Calculated properties

Task: estimate the DFT (PBEsol) result for the niobium iron ruthenium antimonide Nb4FeRu3Sb4 [P-43m].
Answer: unit cell volume (Z = 1) 223.4 Å³

Q: What does r2SCAN meta-GGA give for Ge3Si [Pmma]?
A: The unit cell volume is 176.6 Å³ and the number of atoms in the cell is 8.